First-principles data

## Tl2Sr(SeO4)2 in R-3m
r²SCAN+rVV10 results
shear modulus: 12 GPa
Young's modulus: 33 GPa

## ZrTiFe4 in F-43m, double counting: fixed, bands: r2scan, kelvin: 600
r²SCAN+DMFT at 600 K with a fixed double counting, paramagnetic results
paramagnet's gap by DMFT: 0.0 eV
paramagnet's largest lasting local moment along one axis by DMFT: 0.77 μB
largest instantaneous local moment along one axis by DMFT: 1.96 μB

## WIr7 in Fm-3m
BEEF-vdW results
formation energy: -0.13 eV per atom

## stannite-type copper magnesium tin sulfide, V_Mg, in the growth that favours it most
r²SCAN with HSE06 band edges results
remark: further charges may be stable
formation energy with Fermi level at valence band top (charge 0): 2.25 eV
formation energy with Fermi level at valence band top (charge -1): 2.50 eV
formation energy with Fermi level at valence band top (charge -2): 2.98 eV

## ZnGa2Te4 (zinc gallium telluride) in I-42m, at 300 K
r²SCAN+rVV10 results
frequency below which heat is carried in 100 nm grains (50%): 45 cm-1
frequency below which heat is carried in 100 nm grains (90%): 82 cm-1

## Zn(IO3)(OH) in Cc
r²SCAN+rVV10 results
quadrupole coupling size (H): 0.279 MHz
highest NQR line (H): 0.212 MHz
field gradient Vzz (I): -53.1 ×10²¹ V/m²
field gradient's asymmetry (I): 0.20
quadrupole coupling size (I): 883 MHz
highest NQR line (I): 263 MHz

## Na2PtH4 in I4/mmm
DFT-r2SCAN results
rms displacement at 298 K (Na, c): 0.136 Å
rms displacement at 298 K (Na, perpendicular to c): 0.148 Å
rms displacement at 298 K (Pt, c): 0.112 Å
rms displacement at 298 K (Pt, perpendicular to c): 0.115 Å
rms displacement at 298 K (H, c): 0.225 Å
rms displacement at 298 K (H, perpendicular to c): 0.172 Å

## Mg2GeS4 in Pnma, at 600 K
DFT-r2SCAN results
cubic forces at classical thermal displacements percent of harmonic: 24
four phonon percent of heat carrying phonons scattering: 9
tunnelling percent of conductivity: 20

## LiPuO3 in Pnma
r²SCAN+U results
mean Bader basin volume (Li): 3.5 Å³
mean Bader basin volume (Pu): 14.8 Å³
mean Bader basin volume (O): 15.0 Å³

## AgZnF6 in P-31c
DFT-r2SCAN results
nearest neighbours (Zn–F): 1.99 Å
nearest neighbours (Ag–F): 2.00 Å

## Na2TlAcBr6 in R3
r²SCAN+rVV10 results
hole mass (in the ab plane): 3.3 m_e
hole mass (along c): 14 m_e

## beta-tin selenide
r²SCAN+SOC results
remark: The undoped crystal's own electrons and holes change the coefficient by 10 μV/K or more up to 10¹⁸ per cm³ at 600 K and up to 10¹⁹ at 900 K, and the second set's often at heavier doping and lower temperature too. Those values hang on the gap, and on giving electrons and holes the same relaxation time. r2SCAN usually makes a gap too narrow. HSE06 gives these bands a gap of 0.45 eV
undoped Seebeck coefficient (300 K): 126 μV/K
undoped Seebeck coefficient (600 K): 70 μV/K
undoped Seebeck coefficient (900 K): 38 μV/K

## Pb3Cu2I8 in C2/m
r²SCAN+rVV10 results
band centre from the valence band top (filled shells, I 5p): -2.31 eV

## LuPd2 in I-42d
the learned potential PET-MAD, at its own relaxed structure and not DFT's results
volume in a learned potential, at its own relaxed structure: 18.26 Å³ per atom
formation energy in a learned potential, at its own relaxed structures: -0.815 eV per atom
energy above rivals in a learned potential, at its own relaxed structures: 158 meV per atom

## Pb2Cd2S3Te in Pm
MACE-MPA-0 (machine-learned potential) results
formation energy: -0.46 eV per atom

## C16H18Cs2N4O12V2 in P-1
r²SCAN+SOC results
valence spin splitting: 0.00 meV
valence spin splitting coefficient α: 0.00 eV Å
conduction spin splitting: 0.00 meV
conduction spin splitting coefficient α: 0.00 eV Å

## Sr5Bi3H in I4/mcm
r²SCAN+SOC results
valence spin splitting: 0.00 meV
valence spin splitting coefficient α: 0.00 eV Å
conduction spin splitting: 0.00 meV
conduction spin splitting coefficient α: 0.00 eV Å

## CaPtSi in P21/c
DFT-r2SCAN results
plasma frequency: 2.68 eV
rms Fermi velocity: 5.15 ×10⁵ m/s
resistivity times mean free path: 36.9 ×10⁻¹⁶ Ω m²
lowest plasma frequency: 2.02 eV
highest plasma frequency: 3.04 eV
resistivity times mean free path along best axis: 30.4 ×10⁻¹⁶ Ω m²

## Mg2C3 (magnesium sesquicarbide) in C2/m
r²SCAN+SOC results
undoped conductivity over relaxation time (900 K): 9.2e-05 ×10¹⁸ per Ω m s

## ScPt2Cu in P4/mmm
DFT-r2SCAN results
states at Fermi level with spin-orbit coupling: 0.17 per eV per atom
cohesive energy with spin-orbit coupling: 5.48 eV/atom

## CaSbF5 in P21/c
r²SCAN+SOC results
r2SCAN gap with the coupling: 4.86 eV

## YSc2Fe9 in R-3m
DFT-r2SCAN results
site moments (Y): -0.37 μB
site moments (Sc): -0.70 μB

## Sr2Pd2Cu15 in R-3m
DFT-r2SCAN results
plasma frequency: 4.91 eV
rms Fermi velocity: 6.54 ×10⁵ m/s
resistivity times mean free path: 14.0 ×10⁻¹⁶ Ω m²
lowest plasma frequency: 4.59 eV
highest plasma frequency: 5.48 eV
resistivity times mean free path along best axis: 11.7 ×10⁻¹⁶ Ω m²

## Be2TeSe in I-42d
diffusion Monte Carlo on cohesion (with LDA's fixed nodes) results
cohesive energy by diffusion Monte Carlo: 3.68 eV per atom